formula  space group  case  theory  remark  result
orthorhombic BiNbO<sub>4</sub> (bismuth niobate)  Pnna  conduction electrons  r2SCAN + spin-orbit coupling  -  900 K Seebeck coefficient when doped to 1e+18 carriers per cubic centimeter -783 μV K⁻¹; 900 K Seebeck coefficient when doped to 1e+19 carriers per cubic centimeter -585 μV K⁻¹; 900 K Seebeck coefficient when doped to 1e+20 carriers per cubic centimeter -386 μV K⁻¹; 900 K Seebeck coefficient when doped to 1e+21 carriers per cubic centimeter -190 μV K⁻¹
monoclinic AlMg<sub>3</sub>Ba  P2<sub>1</sub>/m  -  DFT (r2SCAN)  -  reflectance at 450 nm 68 %; reflectance at 550 nm 65 %; reflectance at 633 nm 65 %; reflectance at 650 nm 64 %
tetragonal MoV<sub>2</sub>  I4/mmm  -  DFT (r2SCAN)  -  formation enthalpy -0.1 eV/atom
Au2Al  Cmc21  -  WC  -  DOS within ~0.2 eV of E<sub>F</sub> 0.268 states/eV per atom
monoclinic NpNaKSe<sub>3</sub>  P2<sub>1</sub>/m  -  r2SCAN+rVV10  -  modulus of the sodium nuclear quadrupole coupling e²Qq/h 0.516 MHz; highest Na NQR frequency 0.270 MHz
NiSi<sub>2</sub>(111) grown on monoclinic HfO<sub>2</sub>(10-1)  -  -  r2SCAN+rVV10  -  minimum distance across the interface d<sub>min</sub> 1.67 Å; interface dipole potential 0.87 eV
(001) tetragonal Ni<sub>4</sub>Ti<sub>3</sub>Sb<sub>4</sub> surface  I-42m  top layer TiSb<sub>2</sub>, then 2 Ni, from the bulk band edges  hybrid DFT (HSE06)  -  valence band maximum below the vacuum level 5.0 eV
Ti3RuAl3Sn2  P-62m  -  DFT (PBEsol)  -  minimum optical phonon frequency ω<sub>min</sub> at the Γ point (imaginary modes negative) 112.3 1/cm; phonon-limited in-plane resistivity ρ<sub>ab</sub> at 300 K 100.4 micro-ohm cm; phonon-limited electrical resistivity ρ<sub>c</sub> at 300 K 114.2 micro-ohm cm; λ<sub>ep</sub> 0.400; electronic mean free path ℓ at 300 K 2.689 nm
normal spinel magnesium aluminate  -  -4.5% strain along [111], no Poisson relaxation  DFT (r2SCAN)  -  energy relative to the unstrained structure 26.39 meV/atom; tension-positive uniaxial stress -19.93 GPa
monoclinic C<sub>2</sub>H<sub>6</sub>Cd  P2<sub>1</sub>/c  -  r2SCAN+rVV10 shifted to the HSE06 gap  -  n(589 nm) at 28° from the a axis 1.73; RI at 589 nm (56° from the c axis) 1.89; b-axis refractive index at 589 nm 1.90
monoclinic NpGaKO<sub>5</sub>  C2/c  -  hybrid DFT (HSE06)  -  calculated direct gap E<sub>g</sub>^dir 3.60 eV
tetragonal Co<sub>4</sub>Sc<sub>5</sub>Si  P4/mmm  -  vdW-DF-cx  -  magnetization M 0.1 Bohr magnetons per atom
monoclinic SnInNb<sub>3</sub>  P2<sub>1</sub>/m  -  DFT (r2SCAN)  -  average partial charge on niobium by Bader partitioning 0.35 e; average partial charge on indium by Bader partitioning -0.42 e; average partial charge on tin by Bader partitioning -0.63 e
NaCe2TaO6  P21/c  -  r2SCAN+U  -  E<sub>hull</sub> 13 meV/atom; theoretical density 7.03 g/cm^3
trigonal AuNiAgF<sub>6</sub>  P-31c  -  r2SCAN+U shifted to the HSE06 gap  -  refractive index in the long-wavelength limit 2.24; optical permittivity ε<sub>opt</sub> 5.02; index of refraction n for 589 nm light 0.59; long-wavelength birefringence 0.015; double refraction for 589 nm light 0.702; direct absorption edge (α = 1 μm⁻¹) 1.61 eV
tetragonal AlCoCuSe<sub>4</sub>  P4<sub>1</sub>22  T/K = 600  DFT (r2SCAN)  metallic, and in good metals electrons carry most of the heat; the lattice part leaves out scattering by electrons, so may be too high  κ<sub>L</sub>,a 3.6 W m-1 K-1; κ<sub>L</sub> along b 3.6 W m-1 K-1; lattice part of the thermal conductivity along c 3.9 W m-1 K-1
monoclinic TaZn<sub>2</sub>Y<sub>2</sub>N<sub>5</sub>  C2  -  r2SCAN+rVV10  -  calculated E<sub>gap</sub> 0.9 eV
triclinic C<sub>7</sub>H<sub>7</sub>Cl<sub>2</sub>CuN<sub>7</sub>  P-1  -  r2SCAN+rVV10  -  principal component of the electric field gradient at the copper site 14.7 ×10²¹ V/m²; (V<sub>xx</sub> − V<sub>yy</sub>)/V<sub>zz</sub> at the Cu site 0.50; modulus of the copper nuclear quadrupole coupling e²Qq/h 78.2 MHz; highest Cu NQR frequency 40.7 MHz
monoclinic ordered Hg<sub>0.5</sub>Cd<sub>0.5</sub>Te  Cm  -  DFT (LDA)  -  atomic volume 33 A^3/atom
amorphous Al<sub>0.9</sub>Ba<sub>0.1</sub>O<sub>1.05</sub>N<sub>0.26</sub> on a 4H-SiC substrate  -  -  r2SCAN with hybrid band edges  a learned potential made the glass  ΔE<sub>v</sub> (barrier for holes) 1.564 eV
monoclinic Sc<sub>4</sub>Te<sub>4</sub>Se  C2/m  -  r2SCAN+rVV10  -  density of states at the Fermi level 0.44 per eV per atom
orthorhombic MgCrO<sub>4</sub> (magnesium chromate)  Cmcm  interstitial oxygen (O<sub>i</sub>), Δμ from equilibrium with the host's decomposition products  r2SCAN with HSE06 band edges  -  formation energy at the VBM for charge state +2 1.68 eV; formation energy at the VBM for charge state +1 1.55 eV; formation energy at the VBM for charge state 0 2.76 eV; formation energy at the VBM for charge state -1 6.75 eV; formation energy at the VBM for charge state -2 11.08 eV
triclinic Ti<sub>19</sub>O<sub>30</sub>  P1  -  r2SCAN+U  -  E<sub>hull</sub> 27 meV/atom; theoretical density 4.33 g/cm^3
rhombohedral Mg<sub>5</sub>S<sub>2</sub>Se<sub>2</sub>Te  R3m  -  HISS  -  atomic volume 26 A^3/atom
MgIr2Sn2  P-3m1  -0.75% biaxial strain in the (11-20) plane  hybrid DFT (HSE06)  -  minimum optical phonon frequency ω<sub>min</sub> at the Γ point (imaginary modes negative) 81.70 1/cm
orthorhombic Ta<sub>2</sub>SrN<sub>4</sub>  Cmcm  free holes  r2SCAN + spin-orbit coupling  The undoped crystal's own electrons and holes change the coefficient by 10 μV/K or more up to 10¹⁸ per cm³ at 600 K and up to 10¹⁹ at 900 K, and the second set's often at heavier doping and lower temperature too. Those values, of which some even have their sign reversed, hang on the gap, and on giving electrons and holes the same relaxation time. r2SCAN usually makes a gap too narrow. HSE06 gives these bands a gap of 1.15 eV  (S²σ/τ)_max at T = 300 K 21 ×10¹⁰ W/(m K² s); (S²σ/τ)_max at T = 600 K 43 ×10¹⁰ W/(m K² s); (S²σ/τ)_max at T = 900 K 54 ×10¹⁰ W/(m K² s)
Hf<sub>2</sub>Au on an InAlAs<sub>2</sub>(001) substrate  -  -  r2SCAN with HSE06 band edges  this method failed its lab check  barrier height Φ<sub>Bn</sub> 0.31 eV; barrier height Φ<sub>Bp</sub> 1.05 eV
cubic In<sub>2</sub>MnO<sub>4</sub>  Fd-3m  temperature: 300, grain: 50  Boltzmann equation in PET-OMat, on a structure that the potential relaxed and DFT didn't  -  average phonon thermal conductivity at 300 K from Boltzmann transport with an ML potential 16.22 W m-1 K-1; lattice thermal conductivity along the most conductive direction at 300 K from the Boltzmann transport equation with a machine-learned potential 16.22 W m-1 K-1; Boltzmann-transport lattice thermal conductivity κ<sub>l</sub> along the poorest-conducting direction at 300 K from a machine-learned force field 16.22 W m-1 K-1; lattice thermal conductivity anisotropy ratio κ<sub>max</sub>/κ<sub>min</sub> at 300 K (BTE, machine-learned potential) 1.00; Tr(κ<sub>L</sub>)/3 of the isotope-pure crystal at 300 K from the phonon Boltzmann equation with an ML interatomic potential 16.23 W m-1 K-1; mean ratio of phonon linewidth to phonon frequency at 300 K from the Boltzmann equation with MLIP force constants 1.63 %
ScAl<sub>3</sub>(111) grown on CaPdF<sub>6</sub>(01-12)  -  -  r2SCAN+rVV10  -  minimum distance across the interface d<sub>min</sub> 1.70 Å; interface dipole potential -2.63 eV
rhombohedral In<sub>3</sub>Al<sub>4</sub>As<sub>4</sub>Bi<sub>3</sub>  R3m  -  DFT (r2SCAN)  -  calculated E<sub>gap</sub> 0.0 eV
InB3P4  Cm  -  hybrid DFT (HSE06)  -  formation enthalpy -0.1 eV/atom
AgCu2SiF8  P-1  -  r2SCAN+U  -  Si–F nearest-neighbor distance 1.69 Å; Cu–F nearest-neighbor distance 1.96 Å; Ag–F nearest-neighbor distance 2.29 Å